Calculated properties

formula; space group; functional; result
BaCaZn; C2/m; r²SCAN; "unit cell volume 466.5 Å³; number of atoms in the cell 12"
NbRuSi; P-6m2; rMS-RPBEl; conventional cell volume (3 atoms) 44.25 Å³
low cristobalite (O2Si); -; PET-MAD-S 1.6 (machine-learned potential); "unit-cell volume 172.4 Å³; number of atoms in the cell 12"
Cu5Sb3Sn; Imm2; r2SCAN+rVV10; "unit cell volume (Z = 2) 323.6 Å³; volume per atom 17.98 Å³"
La2Cu2I; P-6m2; PET-OMat-S (machine-learned potential); "unit-cell volume 138.7 Å³; number of formula units Z 1; volume per atom 27.74 Å³"
HgMg2SSe2; P3m1; SevenNet-0 (machine-learned potential); unit cell volume (6 atoms) 161.6 Å³
MoO4Sr; Cmcm; GGA-PBEsol; "unit-cell volume 391.3 Å³; number of formula units Z 4"
CuPt-ordered In0.5Ga0.5Sb; -; PET-OMat-S (machine-learned potential); volume of the unit cell (hexagonal axes, 12 atoms) 399.8 Å³